Crystal	Space group	Functional	Result
Cr1 S4 Ti4	I4/m	DFT (PBEsol)	unit cell volume (18 atoms) 272.8 Å³
Cs4 Pt2 S2 Se1 Te1	Cm	DFT (PBEsol)	unit cell volume (20 atoms) 619.8 Å³